| Crystal | Space group | Method | Result |
|---|---|---|---|
| ZnSnO3 (zinc metastannate) | C2/m, no. 12 | DFT-PBE | cell volume 253.6 Å³; number of atoms in the cell 20 |
| Li2Cd2O3 | C2/m, no. 12 | DFT-r2SCAN | unit cell volume 165.1 Å³; number of atoms in the cell 14; volume per atom 11.79 Å³ |
| Ni3TeO6 | R3 | DFT-PBE | cell volume V (hexagonal axes, Z = 3) 319.7 Å³ |
| CuGaAsBr | I2_12_12_1, no. 24 | DFT (LDA) | cell volume V (16 atoms) 361.6 Å³ |
| Tl4ICl3 | Im-3m, no. 229 | r²SCAN+rVV10 | unit cell volume 479.5 Å³; number of atoms in the cell 16; volume per atom 29.97 Å³ |
| BaCdSe2O6 | R-3, no. 148 | DFT-r2SCAN | volume of the unit cell (hexagonal axes, 30 atoms) 492.0 Å³ |
| BaAsP2 | P-1, no. 2 | PET-OMAD-S (machine-learned potential) | unit cell volume 199.9 Å³; number of formula units Z 2 |
| Sc3WN5 | P-1 | DFT-r2SCAN | unit cell volume 891.4 Å³; number of atoms in the cell 72 |
| AgAuCuSbSe4 | P222, no. 16 | DFT-PBEsol | unit cell volume 173.8 Å³; number of formula units Z 1 |
| Ce2Be17 | R-3m, no. 166 | DFT-r2SCAN | cell volume (hexagonal axes) 603.1 Å³; number of formula units Z 3 |
| Hf8Fe3Ni | P422 | DFT-PBEsol | cell volume V (12 atoms) 210.2 Å³ |
| SmMn7O12 | Im-3, no. 204 | r²SCAN+U | volume of the unit cell 413.6 Å³; number of formula units Z 2; volume per atom 10.34 Å³ |
| Ba6BiB3S12 | P2_1/c, no. 14 | revPBE+D3 | unit cell volume (88 atoms) 2178 Å³ |
| Zr2MoN3 | C2/m, no. 12 | DFT-PBEsol | cell volume 264.5 Å³; number of formula units Z 4 |
| BeB2N2 | P3m1, no. 156 | DFT-r2SCAN | unit cell volume (Z = 1) 32.35 Å³ |
| CdZn4Se4Te | Cm, no. 8 | Stillinger-Weber (force field) | cell volume 497.8 Å³; number of formula units Z 2 |